Formula & Functional & Remark & Result \\
\hline
tetragonal ZnSnAs$_{2}$(100)/cubic CuBr(100) interface, coincidence cell 2 & hybrid DFT (HSE06) & not checked against measurements & valence offset (film less substrate) 1.00 eV; conduction offset (film less substrate) -0.51 eV \\
zinc-blende BeTe(110)/tetragonal AlInP$_{2}$(100) [zincblende (110)] interface, coincidence cell 2 & r2SCAN+rVV10 with HSE06 band edges & not checked against measurements & valence offset (film less substrate) 0.38 eV; conduction offset (film less substrate) 0.57 eV \\
tetragonal BiOF(001)/cubic TiNiSn(100) interface & r2SCAN+rVV10 with HSE06 band edges & - & valence offset (film less substrate) -2.84 eV \\
tetragonal AlGaAs$_{2}$(100) [zincblende (110)]/cubic CsPbCl$_{3}$(110) interface, coincidence cell 2 & r2SCAN+rVV10 with HSE06 band edges & - & valence offset (film less substrate) 0.487 eV; conduction offset (film less substrate) 0.685 eV \\
columbite CaNb$_{2}$O$_{6}$(110)/cubic Si(100) interface, coincidence cell 3 & r2SCAN+rVV10 with HSE06 band edges & - & valence offset (film less substrate) -3.92 eV; conduction offset (film less substrate) 0.253 eV \\
monoclinic Ta$_{2}$O$_{5}$(100)/trigonal CaMg$_{2}$As$_{2}$(0001) interface & r2SCAN+rVV10 with HSE06 band edges & - & valence offset (film less substrate) -3.91 eV; conduction offset (film less substrate) -1.06 eV \\
hexagonal Sr$_{3}$GaN$_{3}$(10-11)/tetragonal SnO$_{2}$(110) interface & r2SCAN+rVV10 with HSE06 band edges & - & valence offset (film less substrate) 2.48 eV; conduction offset (film less substrate) 1.05 eV \\
P4/nmm Ba2OTe(001) on Pnna GeAsSe(001) & r2SCAN+rVV10 with HSE06 band edges & - & valence offset (film less substrate) 1.09 eV; conduction offset (film less substrate) 1.23 eV \\
P63/mmc Na3P(0001) on F-43m InP(111)B & r2SCAN+rVV10 with HSE06 band edges & - & valence offset (film less substrate) 0.58 eV; conduction offset (film less substrate) 0.35 eV \\
wurtzite-stannite Cu$_{2}$MgSiSe$_{4}$(010)/tetragonal CuInS$_{2}$(101) interface & r2SCAN+rVV10 with HSE06 band edges & - & valence offset (film less substrate) -0.17 eV; conduction offset (film less substrate) 0.76 eV \\
cubic CuBr(110)/tetragonal InGaP$_{2}$(112) [zincblende (110)] interface, coincidence cell 2 & r2SCAN+rVV10 with dielectric-dependent hybrid r2SCAN band edges & not checked against measurements & valence offset (film less substrate) -0.41 eV; conduction offset (film less substrate) 0.37 eV \\
P-3m1 CaMg2Sb2(0001) on F-43m AlP(110) & r2SCAN+rVV10 with HSE06 band edges & - & valence offset (film less substrate) 1.32 eV; conduction offset (film less substrate) 0.23 eV \\